First-principles data

Q: What does r2SCAN+rVV10 give for SmBiS3 (#11)?
A: The density is 6.43 g/cm3.

Task: estimate the r²SCAN result for the (112) facet of La2Ir3PtAl4 (#115) (IrAl termination above La2IrPtAl2).
Answer: work function 3.85 eV